Computed values

r²SCAN run on Ga₄Sb₂O₉ (Pbam) finished: electron effective mass mn* (density of states) = 0.73 m0, NC (300 K) = 1.6e+19 per cm³, spacing of the two lowest CBs = 0.81 eV, effective mass of a hole (m*h) = 3.1 m0, m*_DOS,h = 6.1 m0, effective valence band density of states (300 K) = 3.7e+20 per cm³
r²SCAN+U run on CoCd₂F₆ (P4₂/mnm) finished: electron effective mass mn* (density of states) = 0.48 m0, NC (300 K) = 8.3e+18 per cm³, separation between the lowest conduction band and the next one of the same spin = 1.39 eV, m*_DOS,h = 27 m0, effective valence band density of states (300 K) = 3.6e+21 per cm³, energy offset ΔE to the next same-spin valence band = 0.00 eV
r²SCAN run on PbGe₂O₆ (P3̄1m) finished: electron effective mass mn* (density of states) = 0.15 m0, NC (300 K) = 1.4e+18 per cm³, effective mass of a hole (m*h) = 3.9 m0, m*_DOS,h = 14 m0, effective valence band density of states (300 K) = 1.3e+21 per cm³, VB1–VB2 splitting = 0.00 eV
r²SCAN+U run on Ca2TaWO6 (P21/m) finished: electron effective mass mn* (density of states) = 4.0 m0, NC (300 K) = 2e+20 per cm³, separation between the lowest conduction band and the next one of the same spin = 0.00 eV, effective mass of a hole (m*h) = 3.1 m0, m*_DOS,h = 5.3 m0, effective valence band density of states (300 K) = 3.1e+20 per cm³
r²SCAN+rVV10 run on CdHoCsTe₃ (Cmcm) finished: electron effective mass mn* (density of states) = 0.83 m0, NC (300 K) = 1.9e+19 per cm³, spacing of the two lowest CBs = 0.18 eV, effective mass of a hole (m*h) = 0.49 m0, m*_DOS,h = 0.73 m0, effective valence band density of states (300 K) = 1.6e+19 per cm³
r²SCAN run on MgAlCrS4 (Imma) finished: electron effective mass mn* (density of states) = 1.4 m0, NC (300 K) = 4.3e+19 per cm³, separation between the lowest conduction band and the next one of the same spin = 0.00 eV, effective mass of a hole (m*h) = 2.9 m0, m*_DOS,h = 3.3 m0, effective valence band density of states (300 K) = 1.5e+20 per cm³
r²SCAN run on NpSr₂O₂N₂ (I4/mmm) finished: electron effective mass mn* (density of states) = 4.8 m0, NC (300 K) = 2.7e+20 per cm³, separation between the lowest conduction band and the next one of the same spin = 0.00 eV, effective mass of a hole (m*h) = 0.46 m0, m*_DOS,h = 1.6 m0, effective valence band density of states (300 K) = 4.9e+19 per cm³
r²SCAN run on BaTeO₄ (I4₁/a) finished: electron effective mass mn* (density of states) = 0.54 m0, NC (300 K) = 9.9e+18 per cm³, spacing of the two lowest CBs = 1.42 eV, effective mass of a hole (m*h) = 11 m0, m*_DOS,h = 24 m0, effective valence band density of states (300 K) = 3e+21 per cm³
r²SCAN+rVV10 run on ordered NaAlTe₁.₅S₀.₅ (C2) finished: electron effective mass mn* (density of states) = 0.30 m0, NC (300 K) = 4.1e+18 per cm³, spacing of the two lowest CBs = 0.26 eV, effective mass of a hole (m*h) = 1.2 m0, m*_DOS,h = 1.6 m0, effective valence band density of states (300 K) = 4.8e+19 per cm³
r²SCAN run on RuNpRhO₆ (P3̄1c) finished: electron effective mass mn* (density of states) = 8.3 m0, NC (300 K) = 6e+20 per cm³, separation between the lowest conduction band and the next one of the same spin = 0.07 eV, effective mass of a hole (m*h) = 3.5 m0, m*_DOS,h = 3.7 m0, effective valence band density of states (300 K) = 1.8e+20 per cm³
r²SCAN+rVV10 run on CaBa₂Se₃ (P3̄m1) finished: electron effective mass mn* (density of states) = 1.0 m0, NC (300 K) = 2.6e+19 per cm³, spacing of the two lowest CBs = 1.42 eV, effective mass of a hole (m*h) = 0.83 m0, m*_DOS,h = 0.83 m0, effective valence band density of states (300 K) = 1.9e+19 per cm³
r²SCAN+U run on Y3UO7 (Cmcm) finished: electron effective mass mn* (density of states) = 3.8 m0, NC (300 K) = 1.8e+20 per cm³, separation between the lowest conduction band and the next one of the same spin = 0.01 eV, energy separation to the opposite-spin conduction band minimum = 0.07 eV, effective mass of a hole (m*h) = 16 m0, m*_DOS,h = 10 m0